First-principles data

When Ga$_{4}$PtCa (#63) is calculated with r²SCAN, the total spin moment is 0.00 μB per formula unit.
When cesium tungstate (#62) is calculated with r²SCAN+rVV10, the magnetic moment per formula unit is 0.00 μB.
When OsBaO$_{4}$I (#12) is calculated with r²SCAN+rVV10, the total magnetic moment is 0.00 μB per formula unit.
When NiOs$_{2}$O$_{6}$ (#166) is calculated with PBE+U (remark: another spin order may be lower), the total magnetic moment is 1.27 μB/formula unit.
We ran r²SCAN on Ba2CaMnO6 (Fm-3m) (remark: another spin order may be lower) and found that its total spin moment is 1.0 μB/formula unit.
We ran r²SCAN+rVV10 on AlSmSF$_{4}$ (#38) (remark: 4f moments left out; the magnetic order is undecided) and found that its total magnetic moment is 0.03 μB per formula unit.
When Co$_{2}$PrB$_{2}$ (#139) is calculated with HISS (remark: other calculations of this phase find no net moment), the magnetic moment is 1.85 μB/formula unit.
When SbRuF$_{6}$ (#148) is calculated with HSE (remark: doubtful: it relaxed to a cell whose proportions differ from the given one's by over 8%; another spin order may be lower), the net moment per formula unit is 1.00 μB.